DFT results

compound & symmetry & system & functional & remark & result \\
\hline
CsRhS2 & R3m & - & BEEF-vdW & - & isotropic shear modulus μ (Hill approximation) 32.87 GPa; isotropic Young's modulus in the Voigt–Reuss–Hill (VRH) scheme 83.12 GPa; elastic stiffness coefficient c11 115.5 GPa; elastic stiffness coefficient c12 39.26 GPa; elastic stiffness coefficient c13 31.08 GPa \\
orthorhombic Hg₃Zn₂Se₅ & Imm2 & - & PBEsol & - & isotropic shear modulus μ (Hill approximation) 18.86 GPa; isotropic Young's modulus in the Voigt–Reuss–Hill (VRH) scheme 50.88 GPa; VRH Poisson's ratio 0.349; polycrystalline longitudinal sound velocity 3.361 km/s; aggregate shear-wave velocity VS 1.619 km/s; Debye temperature (elastic) 182.9 K \\
orthorhombic Ti₂MoGe₆ & C222 & - & PET-OMAD-S (machine-learned potential) & - & isotropic shear modulus μ (Hill approximation) 93.28 GPa; isotropic Young's modulus in the Voigt–Reuss–Hill (VRH) scheme 227.2 GPa; VRH Poisson's ratio 0.218; polycrystalline longitudinal sound velocity 5.827 km/s; aggregate shear-wave velocity VS 3.501 km/s; Debye temperature (elastic) 465.3 K \\
trigonal Mo₃S₃Se₂Te & P3m1 & - & PET-OMAD-S+D3(BJ) (machine-learned potential) & - & isotropic shear modulus μ (Hill approximation) 45.57 GPa; isotropic Young's modulus in the Voigt–Reuss–Hill (VRH) scheme 113.8 GPa; elastic stiffness coefficient c11 206.3 GPa; elastic stiffness coefficient c12 60.95 GPa; elastic stiffness coefficient c13 31.68 GPa; elastic stiffness coefficient c33 88.08 GPa \\
rhombohedral Cd₄HgSSe₄ & R3m & - & PET-OMat-S (machine-learned potential) & - & isotropic shear modulus μ (Hill approximation) 15.28 GPa; isotropic Young's modulus in the Voigt–Reuss–Hill (VRH) scheme 41.20 GPa; elastic stiffness coefficient c11 70.33 GPa; elastic stiffness coefficient c12 34.65 GPa; elastic stiffness coefficient c13 30.30 GPa; elastic stiffness coefficient c33 75.14 GPa \\
In5N4P & I-4m2 & - & MACE-MPA-0 (machine-learned potential) & - & isotropic shear modulus μ (Hill approximation) 32.37 GPa; isotropic Young's modulus in the Voigt–Reuss–Hill (VRH) scheme 87.34 GPa; elastic stiffness coefficient c11 155.2 GPa; elastic stiffness coefficient c12 50.23 GPa; elastic stiffness coefficient c13 84.01 GPa; elastic stiffness coefficient c33 120.3 GPa \\
tetragonal LaRu₂Al₂ & I4/mmm & - & HSE06 & doubtful: the cell is unstable against strain in DFT & isotropic shear modulus μ (Hill approximation) 37.80 GPa; isotropic Young's modulus in the Voigt–Reuss–Hill (VRH) scheme 100.9 GPa; elastic stiffness coefficient c11 183.0 GPa; elastic stiffness coefficient c12 123.5 GPa; elastic stiffness coefficient c13 40.11 GPa; elastic stiffness coefficient c33 163.6 GPa \\
triclinic ZnZrPbO₅ & P1̄ & - & PBEsol & - & isotropic shear modulus μ (Hill approximation) 50.05 GPa; isotropic Young's modulus in the Voigt–Reuss–Hill (VRH) scheme 134.2 GPa; VRH Poisson's ratio 0.340; polycrystalline longitudinal sound velocity 5.365 km/s; aggregate shear-wave velocity VS 2.641 km/s \\
V2TaWGe8 & P-1 & - & PET-MAD-S 1.6 (machine-learned potential) & - & isotropic shear modulus μ (Hill approximation) 125.3 GPa; isotropic Young's modulus in the Voigt–Reuss–Hill (VRH) scheme 293.1 GPa; max. Γ phonon freq. (computed cell) 290.3 cm^-1; mixing enthalpy with respect to C2/m VTaGe₄ and C2/m VWGe₄ 0.170 meV atom⁻¹; VRH Poisson's ratio 0.170; polycrystalline longitudinal sound velocity 5.702 km/s \\
monoclinic PbCd₃Se₂Te₂ & Cm & - & PET-OMAD-S (machine-learned potential) & - & isotropic shear modulus μ (Hill approximation) 10.22 GPa; isotropic Young's modulus in the Voigt–Reuss–Hill (VRH) scheme 27.60 GPa; VRH Poisson's ratio 0.349; polycrystalline longitudinal sound velocity 2.667 km/s; aggregate shear-wave velocity VS 1.283 km/s; Debye temperature (elastic) 135.3 K \\
Ba2SbZnN & P4/mmm & - & HSE06 & - & isotropic shear modulus μ (Hill approximation) 28.07 GPa; isotropic Young's modulus in the Voigt–Reuss–Hill (VRH) scheme 69.29 GPa; elastic stiffness coefficient c11 87.93 GPa; elastic stiffness coefficient c12 12.92 GPa; elastic stiffness coefficient c13 21.06 GPa; elastic stiffness coefficient c33 109.1 GPa \\
LaBiSc2O6 & R3 & - & SevenNet-l3i5 (machine-learned potential) & - & isotropic shear modulus μ (Hill approximation) 58.08 GPa; isotropic Young's modulus in the Voigt–Reuss–Hill (VRH) scheme 148.9 GPa; elastic stiffness coefficient c11 231.8 GPa; elastic stiffness coefficient c12 111.3 GPa; elastic stiffness coefficient c13 65.27 GPa; elastic stiffness coefficient c33 135.8 GPa \\
Rb3PoF & Pm-3m & - & PET-MAD-S 1.6 (machine-learned potential) & - & isotropic shear modulus μ (Hill approximation) 11.36 GPa; isotropic Young's modulus in the Voigt–Reuss–Hill (VRH) scheme 28.48 GPa; elastic stiffness coefficient c11 38.80 GPa; elastic stiffness coefficient c12 9.40 GPa; elastic stiffness coefficient c44 9.56 GPa; VRH Poisson's ratio 0.253 \\
MgPt2Al & P4/mmm & - & PET-OMAD-S (machine-learned potential) & - & isotropic shear modulus μ (Hill approximation) 64.01 GPa; isotropic Young's modulus in the Voigt–Reuss–Hill (VRH) scheme 167.8 GPa; elastic stiffness coefficient c11 235.2 GPa; elastic stiffness coefficient c12 94.87 GPa; elastic stiffness coefficient c13 117.5 GPa; elastic stiffness coefficient c33 201.1 GPa \\
trigonal Sn₃Ge₈Pb & P3m1 & - & PBEsol & - & isotropic shear modulus μ (Hill approximation) 29.49 GPa; isotropic Young's modulus in the Voigt–Reuss–Hill (VRH) scheme 74.81 GPa; elastic stiffness coefficient c11 94.44 GPa; elastic stiffness coefficient c12 38.03 GPa; elastic stiffness coefficient c13 25.70 GPa; elastic stiffness coefficient c33 117.4 GPa \\
TiSnS3Se & C2/m & - & PET-OMAD-S (machine-learned potential) & - & isotropic shear modulus μ (Hill approximation) 24.39 GPa; isotropic Young's modulus in the Voigt–Reuss–Hill (VRH) scheme 60.91 GPa; VRH Poisson's ratio 0.249; polycrystalline longitudinal sound velocity 4.085 km/s; aggregate shear-wave velocity VS 2.362 km/s; Debye temperature (elastic) 280.1 K \\
orthorhombic MnAlSn & Pnma & - & PBEsol & - & isotropic shear modulus μ (Hill approximation) 82.21 GPa; isotropic Young's modulus in the Voigt–Reuss–Hill (VRH) scheme 205.8 GPa; VRH Poisson's ratio 0.252; polycrystalline longitudinal sound velocity 5.816 km/s; aggregate shear-wave velocity VS 3.351 km/s \\
rhombohedral LaH₂I & R3̄m & - & PET-OMAD-S+D3(BJ) (machine-learned potential) & - & isotropic shear modulus μ (Hill approximation) 24.04 GPa; isotropic Young's modulus in the Voigt–Reuss–Hill (VRH) scheme 61.61 GPa; elastic stiffness coefficient c11 122.9 GPa; elastic stiffness coefficient c12 56.52 GPa; elastic stiffness coefficient c13 15.03 GPa; elastic stiffness coefficient c33 55.40 GPa \\
trigonal MgZnO₂ & P3m1 & 1 + 1 superlattice & r2SCAN & - & isotropic shear modulus μ (Hill approximation) 46.33 GPa; isotropic Young's modulus in the Voigt–Reuss–Hill (VRH) scheme 124.9 GPa; VRH Poisson's ratio 0.348; polycrystalline longitudinal sound velocity 6.810 km/s; aggregate shear-wave velocity VS 3.291 km/s; Debye temperature (elastic) 483.6 K \\
cubic KB₆ & Pm3̄m & - & PET-OMAD-S (machine-learned potential) & - & isotropic shear modulus μ (Hill approximation) 99.54 GPa; isotropic Young's modulus in the Voigt–Reuss–Hill (VRH) scheme 233.1 GPa; elastic stiffness coefficient c11 277.6 GPa; elastic stiffness coefficient c12 38.21 GPa; elastic stiffness coefficient c44 87.99 GPa; VRH Poisson's ratio 0.171 \\
Ca2Si3GeO10 & P-1 & - & rigid-ion Morse (force field) & - & isotropic shear modulus μ (Hill approximation) 65.89 GPa; isotropic Young's modulus in the Voigt–Reuss–Hill (VRH) scheme 173.8 GPa; max. Γ phonon freq. (computed cell) 947.4 cm^-1; mixing enthalpy with respect to C2/c CaGe₂O₅ and C2/c CaSi₂O₅ -40.86 meV atom⁻¹; VRH Poisson's ratio 0.319; polycrystalline longitudinal sound velocity 8.070 km/s \\
MoPt2 & I4/mmm & - & SevenNet-l3i5 (machine-learned potential) & doubtful: it relaxed to a cell whose proportions differ from the given one's by over 8% & isotropic shear modulus μ (Hill approximation) 53.63 GPa; isotropic Young's modulus in the Voigt–Reuss–Hill (VRH) scheme 149.8 GPa; elastic stiffness coefficient c11 298.3 GPa; elastic stiffness coefficient c12 199.7 GPa; elastic stiffness coefficient c13 230.3 GPa; elastic stiffness coefficient c33 261.5 GPa \\
rhombohedral CdZn₃SnO₆ & R3m & - & SevenNet-0 (machine-learned potential) & - & isotropic shear modulus μ (Hill approximation) 31.65 GPa; isotropic Young's modulus in the Voigt–Reuss–Hill (VRH) scheme 87.76 GPa; elastic stiffness coefficient c11 177.1 GPa; elastic stiffness coefficient c12 120.0 GPa; elastic stiffness coefficient c13 96.43 GPa; elastic stiffness coefficient c33 180.0 GPa \\
TiV3 & Cmcm & - & PET-OMAD-S (machine-learned potential) & - & isotropic shear modulus μ (Hill approximation) 31.35 GPa; isotropic Young's modulus in the Voigt–Reuss–Hill (VRH) scheme 87.75 GPa; VRH Poisson's ratio 0.399; polycrystalline longitudinal sound velocity 5.558 km/s; aggregate shear-wave velocity VS 2.276 km/s; Debye temperature (elastic) 320.0 K \\
tetragonal Cu₃GaTe₄ & I4̄2m & - & PET-OMat-S (machine-learned potential) & - & isotropic shear modulus μ (Hill approximation) 8.57 GPa; isotropic Young's modulus in the Voigt–Reuss–Hill (VRH) scheme 24.36 GPa; elastic stiffness coefficient c11 57.73 GPa; elastic stiffness coefficient c12 48.50 GPa; elastic stiffness coefficient c13 47.47 GPa; elastic stiffness coefficient c33 57.69 GPa \\
Sc3InN4 & Pmmm & - & PET-OMAD-S (machine-learned potential) & - & isotropic shear modulus μ (Hill approximation) 129.5 GPa; isotropic Young's modulus in the Voigt–Reuss–Hill (VRH) scheme 318.3 GPa; VRH Poisson's ratio 0.229; polycrystalline longitudinal sound velocity 8.173 km/s; aggregate shear-wave velocity VS 4.845 km/s; Debye temperature (elastic) 707.6 K \\
cubic PbSiCl₆ & Fm3̄m & - & PET-MAD-S 1.6 (machine-learned potential) & - & isotropic shear modulus μ (Hill approximation) 9.24 GPa; isotropic Young's modulus in the Voigt–Reuss–Hill (VRH) scheme 25.32 GPa; elastic stiffness coefficient c11 74.85 GPa; elastic stiffness coefficient c12 11.09 GPa; elastic stiffness coefficient c44 2.63 GPa; VRH Poisson's ratio 0.369 \\
tetragonal CaPbS₂ & P4/mmm & - & r2SCAN & - & isotropic shear modulus μ (Hill approximation) 34.63 GPa; isotropic Young's modulus in the Voigt–Reuss–Hill (VRH) scheme 86.82 GPa; elastic stiffness coefficient c11 104.1 GPa; elastic stiffness coefficient c12 50.58 GPa; elastic stiffness coefficient c13 20.56 GPa; elastic stiffness coefficient c33 137.2 GPa \\
Si2SnGe & P-4m2 & 3 + 3 superlattice & r2SCAN & - & isotropic shear modulus μ (Hill approximation) 50.67 GPa; isotropic Young's modulus in the Voigt–Reuss–Hill (VRH) scheme 123.4 GPa; VRH Poisson's ratio 0.217; empirical-model Hv 7.652 GPa; polycrystalline longitudinal sound velocity 5.744 km/s; aggregate shear-wave velocity VS 3.451 km/s \\
Ta6W5Ru & Immm & - & MACE-MPA-0 (machine-learned potential) & - & isotropic shear modulus μ (Hill approximation) 114.5 GPa; isotropic Young's modulus in the Voigt–Reuss–Hill (VRH) scheme 305.6 GPa; VRH Poisson's ratio 0.335; polycrystalline longitudinal sound velocity 5.174 km/s; aggregate shear-wave velocity VS 2.577 km/s; Debye temperature (elastic) 335.4 K \\
La4Sc4Ge4CN & Cmmm & - & PET-OMAD-S (machine-learned potential) & - & isotropic shear modulus μ (Hill approximation) 40.44 GPa; isotropic Young's modulus in the Voigt–Reuss–Hill (VRH) scheme 101.3 GPa; max. Γ phonon freq. (computed cell) 535.8 cm^-1; mixing enthalpy with respect to I4/mmm La₂Sc₂Ge₂N and I4/mmm La₂Sc₂Ge₂C -3.331 meV atom⁻¹; VRH Poisson's ratio 0.253; polycrystalline longitudinal sound velocity 4.644 km/s \\
tetragonal LiAlS₂ & P4̄m2 & - & PET-MAD-S 1.6+D3(BJ) (machine-learned potential) & - & isotropic shear modulus μ (Hill approximation) 26.11 GPa; isotropic Young's modulus in the Voigt–Reuss–Hill (VRH) scheme 67.36 GPa; elastic stiffness coefficient c11 118.7 GPa; elastic stiffness coefficient c12 13.54 GPa; elastic stiffness coefficient c13 35.94 GPa; elastic stiffness coefficient c33 75.84 GPa \\